Within r2SCAN meta-GGA, VTiAgS₄ (Imma) is found to have a volume of 19.4 Å³ per atom.